Calculated properties

- HfAu4 (space group I4/mmm): HSE06 V/N 18.2 Å^3/atom
- Zr2BS MAX phase: r²SCAN orbital-resolved DOS at EF for Zr 4d (eV⁻¹ per Zr atom) 0.65, orbital-resolved DOS at EF for B 2p (eV⁻¹ per B atom) 0.14, orbital-resolved DOS at EF for S 3p (eV⁻¹ per S atom) 0.071
- CoInTiSe3 (space group P2_1/m): r²SCAN average Bader volume of Co 13.1 Å3, average Bader volume of In 29.1 Å3, average Bader volume of Ti 9.9 Å3, average Bader volume of Se 28.5 Å3
- MnZn3 (space group P63/mmc): r²SCAN site-projected magnetic moment of Mn 3.71 μB, site-projected magnetic moment of Zn -0.05 μB; vs experiment: MnZn3 (α): ordered moment 2.5 μB (for Mn, neutron diffraction)
- Ba3CaP2N6 (space group P-3m1): r2SCAN shifted to the HSE06 gap calculated absorption onset energy minus bandgap 1.71 eV, optical absorption edge at 10 μm⁻¹ (direct transitions only) 4.63 eV, α_direct at λ = 589 nm 0.0055 per μm, photovoltaic efficiency limit of a 0.5 μm film from direct optical transitions 1.4 %
- PdSe2 (space group P2_1/c), interstitial hydrogen (H_i): r2SCAN+rVV10 with HSE06 band edges (remark: further charges may be stable) trap level Et − Ev (+/−) 0.66 eV, trap depth Ec − Et (+/−) 0.38 eV
- ScMnAsO (space group P4/nmm): r2SCAN+rVV10 magnetic moment 0.85 Bohr magnetons per atom
- Ca3Sb2 (space group P-3m1): r2SCAN+rVV10 highest lattice vibrational frequency 235 cm⁻¹, highest zone-center longitudinal optical phonon frequency 224 cm⁻¹, average phonon frequency 131 cm⁻¹, Debye temperature from the mean lattice vibrational frequency 252 K, widest gap in the phonon density of states 0 cm⁻¹, zero-point vibrational energy 24.4 meV atom⁻¹
- Ca2NiRuGe2 (space group P-4m2): r²SCAN Ge 4p electron count per atom (filled states) 3.4, band center ε_4p − EF of occupied Ge states -3.13 eV
- SrGeBi (space group Cmcm): r2SCAN+rVV10 calculated bandgap energy 0.00 eV
- Tb2S3 (space group Pnma), oxygen dopant on a sulfur site (OS), site 4c at 0.27 0.25 0.2, in the growth that favours it most: r2SCAN with HSE06 band edges defect formation enthalpy with the Fermi energy at midgap 1.25 eV
- Ni4Pt5 (space group C2/m): r²SCAN g(EF) 1.07 per eV per atom
- V3Cr3Si2 (space group R32): r²SCAN formation energy from the elements -0.39 eV per atom
- V2O5 (space group C2/m): r2SCAN+rVV10 formation energy relative to the convex hull 15 meV atom⁻¹, cohesive energy Ec 5.94 eV per atom, crystallographic density Dx 3.50 g cm⁻³; vs experiment: V2O5 (Pmmn): cohesive energy 5.68 eV per atom (atomization enthalpy at 298 K, from measured heats, thermochemical cycle), density 3.357 g/cm³
- BeZnSnGeP4 (space group I-4): r²SCAN magnetic moment 0.00 Bohr magnetons per atom
- ScHf2InN (space group P4/mmm): r²SCAN wavelength at the reflectance minimum 720 nm, reflectance at the dip minimum 41 %